- triclinic C12H4I4Te2S4 in P-1: vdW-DF2 (remark: doubtful) hole effective mass mh* harmonically averaged over directions 2.570 m_0
- hexagonal Ta4AlC3(0001)/mullite-type Bi2Al4O9(100) junction: r2SCAN+rVV10 minimum atom–atom distance between film and substrate 2.71 angstrom, interfacial dipole 0.74 eV
- orthorhombic SrLa3Co2Ti2O12 in C222: r2SCAN+U strontium 4d density of states at the Fermi energy per eV per strontium atom 0.009, lanthanum 5d density of states at the Fermi energy per eV per lanthanum atom 0.017, lanthanum 4f density of states at the Fermi energy per eV per lanthanum atom 0.010, cobalt 3d density of states at the Fermi energy per eV per cobalt atom 1.79, titanium 3d density of states at the Fermi energy per eV per titanium atom 0.031, oxygen 2p density of states at the Fermi energy per eV per oxygen atom 0.099
- triclinic Na6MnF12 in P-1: r2SCAN+U per-atom electron population of the occupied Mn(3d) states 4.6, centroid of the occupied Mn 3d PDOS (E_VBM = 0) -4.40 eV, per-atom electron population of the occupied F(2p) states 5.6, centroid of the occupied F 2p PDOS (E_VBM = 0) -2.26 eV
- AgIn3P2Te2 in P-4m2, Te on P's site: DD-RSH-CAM (+1/0) thermodynamic transition level above the valence band edge 0.84 eV, (+1/0) thermodynamic transition level below the conduction band edge 0.00 eV
- rhombohedral AuCrS2 in R-3m: r2SCAN+SOC mL(Cr) with spins along the a direction -0.022 Bohr magnetons
- rhombohedral In3Sn3ReSi2O9 in R3m: r2SCANh theoretical E_gap 2.5 eV
- orthorhombic cesium lead triiodide (CsPbI3) in Cmcm: DFT-HSE06 theoretical E_gap 3.1 eV